When Sr₅Cu₂O₈ (100) (I4/mmm, No. 139) (Sr₂O₂ termination above Sr₂O₂, from the bulk band edges) is calculated with HSE06 hybrid DFT, the surface electron affinity χ is 2.35 eV. When ordered In₀.₇₅Al₀.₂₅P (110) (P-43m, No. 215) (P termination above 2 In, from the bulk band edges) is calculated with r2SCAN meta-GGA, the surface electron affinity χ is 3.83 eV. We ran DFT (PBEsol) on InGa₂AlO₆ (001) (C2/c, No. 15) (film 5.2 angstroms in thickness) and found that its surface electron affinity χ is 5.23 eV. When AuSbTe (110) (C2/c, No. 15) (AuTe termination above Sb, from the bulk band edges) is calculated with r²SCAN+rVV10, the surface electron affinity χ is 4.60 eV. When inverse spinel nickel gallate (100) (P4₁22, No. 91) (half a layer of O termination above half a layer of Ga₂O₂ and NiGa₃O₄, from the bulk band edges) is calculated with r²SCAN+U, the surface electron affinity χ is 4.59 eV. We ran r2SCAN meta-GGA on the (10-10) surface of NaBaPdH3 (P63/mmc) (ending in BaPdH over 2 H, from the bulk band edges) and found that its surface electron affinity χ is 1.32 eV. We ran HSEsol on Sr₂Fe₂OSe₂F₂ (100) (I4/mmm, No. 139) (film 4.0 angstroms in thickness) and found that its surface electron affinity χ is 3.38 eV. When the (100) surface plane of Rh₂S₃ (rhodium sesquisulfide) (Pbcn, No. 60) (S termination above Rh, from the bulk band edges) is calculated with r2SCAN meta-GGA, the surface electron affinity χ is 4.86 eV. We ran HSE06 hybrid DFT on the (011) surface of Ba3Si4P6 (P21/m) (ending in 2 Ba over Si, from the bulk band edges) and found that its surface electron affinity χ is 2.68 eV. We ran HSE06 hybrid DFT on the (20-1) surface of CrBr2 (C2/m) (ending in Br over Cr, from the bulk band edges) and found that its surface electron affinity χ is 3.34 eV. When the (101) surface of HgZn2Te3 (Cc) (ending in Te over HgZn2Te, from the bulk band edges) is calculated with r²SCAN+rVV10, the surface electron affinity χ is 4.27 eV. We ran MS0 on a 2D sheet of InSbO₃ (R-3, No. 148) (1L nanosheet) and found that its surface electron affinity χ is 2.14 eV. We ran DFT (PBEsol) on the (11-20) surface of CsO3Br (R3m) (12.9 Å film) and found that its surface electron affinity χ is 2.46 eV. When K2NiF4-type C2S (101) (I4/mmm, No. 139) (half a layer of Ca termination above O, from the bulk band edges) is calculated with r2SCAN meta-GGA, the surface electron affinity χ is -1.48 eV. Experiment gives BaTiO3 (P4mm) a surface electron affinity of 3.82 eV. We ran HSE06 hybrid DFT on hexagonal barium titanium oxide (10-12) (P6₃/mmc, No. 194) (2 O termination above half a layer of Ba₄O₄, Ti and O, from the bulk band edges) and found that its surface electron affinity χ is 2.78 eV. When AuIn₅Te₈ (001) (C2, No. 5) (InTe₂ termination above Te, from the bulk band edges) is calculated with r²SCAN+rVV10, the surface electron affinity χ is 4.42 eV. When the (001) surface of Rb2CdCl4 (I4/mmm) (ending in Cl over Rb, from the bulk band edges) is calculated with r²SCAN+rVV10, the surface electron affinity χ is 2.54 eV. When NaUP₃O₁₁ (010) (P2₁/c, No. 14) (Na (out of NaO) termination above O (out of NaO), 2 O, O, O, P, PO, O, U, PO, 2 O, O, O, 2 O, PO, U, O, PO, P, O, O, 2 O, NaO, NaO and 2 O, from the bulk band edges) is calculated with HSE06 hybrid DFT, the surface electron affinity χ is 3.02 eV. When Rb₂TiBr₄I₂ (010) (C2/m, No. 12) (film 11.2 angstroms in thickness) is calculated with HSE06 hybrid DFT, the surface electron affinity χ is 4.33 eV. We ran HSE06 hybrid DFT on ordered Ge₀.₂₅Si₀.₇₅ (001) (Pmmn, No. 59) (hydrogen-terminated film, 21.9 Å thick) and found that its surface electron affinity χ is 3.69 eV. We ran TM on the (010) surface of HgGa2Se2 (C2/m) (9.3 Å film) and found that its surface electron affinity χ is 4.09 eV. When the (010) surface of Ag2HgGeSSe3 (Cm) (4.1 Å film) is calculated with MS-B86bl, the surface electron affinity χ is 3.70 eV. When BaGaSbO₅ (110) (C2/c, No. 15) (O termination above Ba, from the bulk band edges) is calculated with r2SCAN meta-GGA, the surface electron affinity χ is 3.45 eV. We ran r²SCAN+rVV10 on In₂SiF₆ (001) (Fmmm, No. 69) (In termination above 2 F, from the bulk band edges) and found that its surface electron affinity χ is 2.86 eV.